Mg3Ru2 in P4132; r²SCAN; cell volume (20 atoms): 330.0 Å³; volume per atom: 16.50 Å³